crystal	theory	result
hexagonal 4H-SiC with Al at a doping level of 10^20.2 cm⁻³ (growth conditions: 2200 °C, anion share 1)	our DFT code (r²SCAN)	log10 of the hole concentration in cm⁻³ 19.77; acceptor energy level 0.160 eV; supersaturation expressed as a chemical potential difference -0.480 eV
GaP:Be (N_Be = 10^17 cm⁻³, T<sub>growth</sub> = 1000 °C, anion share = 0.3)	HSE (33% exact exchange) defect energies in mass action	log10 of the hole concentration in cm⁻³ 16.98; log10 of the solid solubility limit in atoms/cm³ 19.71; supersaturation expressed as a chemical potential difference -1.18 eV
Si:B ([B] = 10^17.9 cm⁻³) grown at 750 °C	VASP (PBEsol with hybrid band edges)	log10 of the hole concentration in cm⁻³ 17.85; acceptor energy level 0.0274 eV; supersaturation expressed as a chemical potential difference -0.335 eV
crystal of GaP with zinc doping of 10^19.2 per cm³, thermally annealed at 475 °C following 900 °C growth at anion share 0.6 under hydrogen at 10^−1 bar	VASP (PBEsol with hybrid band edges)	log10 of the hole concentration in cm⁻³ 19.13; log10 of the solid solubility limit in atoms/cm³ 19.59; supersaturation expressed as a chemical potential difference -0.103 eV
Si, doped with 10^20.25 cm⁻³ Ga, grown at 900 °C	VASP (PBEsol)	log10 of the hole concentration in cm⁻³ 20.25; acceptor energy level 0.0362 eV; log10 of the number of compensating elementary charges per cm³ 14.42
10^20 cm⁻³ Ga-doped Ge after growth at 600 °C in 10^−1 bar of hydrogen followed by an anneal at 300 °C	our DFT code (r²SCAN)	log10 of the hole concentration in cm⁻³ 20.00; acceptor energy level 0.00847 eV; supersaturation expressed as a chemical potential difference -0.490 eV
CuAlS2, doped with 10^18.6 cm⁻³ Li, grown at 450 °C with anion share 0.8 and copper share 0.5	VASP (PBEsol with hybrid band edges)	log10 of the hole concentration in cm⁻³ 15.17; log10 of the number of compensating elementary charges per cm³ 15.44; supersaturation expressed as a chemical potential difference -0.613 eV
gallium-doped Si–8% Ge alloy grown at 900 °C with a dopant concentration of 10^19.5 cm⁻³	HSE (25% exact exchange in Si, 33% in Ge) defect energies with mass action	log10 of the hole concentration in cm⁻³ 19.50; supersaturation expressed as a chemical potential difference -0.0627 eV